First-principles data

1. hexagonal YbAuSb (ytterbium gold antimonide) in P6₃mc, (10-10) surface, thickness t = 4.0 Å: SevenNet-l3i5 (machine-learned potential) surface energy 0.57 J/m2
2. MgZnSe2 in Pmc21, (010) surface, 7.1 Å film: MS0 (remark: doubtful: it includes the strain energy of another functional's geometry) surface energy 0.46 J/m2
3. tetragonal LaRh₂Si₂ (lanthanum rhodium silicide) in I4/mmm, (101) surface, terminated by half a plane of La over Rh: r2SCAN meta-GGA surface energy 1.70 J/m2
4. rhombohedral barium cyanamide (11-20): r2SCAN meta-GGA surface energy 0.23 J/m2
5. orthorhombic Ca₃Sn₂O₇ (calcium tin oxide) in Cmc2₁, (100) surface: r2SCAN meta-GGA surface energy 0.96 J/m2
6. tetragonal Ba₂PdO₄ (barium palladium oxide) in I4/mmm, (001) surface: r2SCAN meta-GGA surface energy 0.45 J/m2
7. cubic Na3SbSe4 in I-43m, (110) surface: r2SCAN+rVV10 surface energy 0.33 J/m2
8. tetragonal intermetallic HfTi₃Mn₂ (110) in P4/mmm, thickness t = 8.5 Å: HSE06 hybrid DFT (remark: doubtful: it includes the strain energy of another functional's geometry) surface energy 2.36 J/m2
9. cubic intermetallic Fe₃Ni (311) in Fm-3m: r2SCAN meta-GGA surface energy 2.62 J/m2
10. NaZnBi in Pnma, (201) surface: r2SCAN+rVV10 surface energy 0.47 J/m2
11. orthorhombic C₃H₆MnN₄O₄ (010) in Pca2₁, terminated by N over N and N: r2SCAN+rVV10 surface energy 0.48 J/m2
12. tetragonal BGaGe₂O₁₂Si₂Tl₂ (100) in I4₁: r2SCAN meta-GGA surface energy 0.79 J/m2
13. C4H14Br4N2Pb in P-1, (112) surface, ending in 2 Br over H7Br: r2SCAN+rVV10 surface energy 0.24 J/m2
14. hexagonal intermetallic BaPt (10-11) in P6₃/mmc, terminated by half a plane of Pt over Ba: r2SCAN meta-GGA surface energy 0.74 J/m2
15. tetragonal intermetallic ScPtCu (110) in I4mm, thickness t = 9.5 Å: WC (remark: doubtful: it includes the strain energy of another functional's geometry) surface energy 1.51 J/m2
16. monoclinic Cs₄Cu₂Ga₂Li₄S₃Se₅ (11-1) in C2: r2SCAN meta-GGA surface energy 0.35 J/m2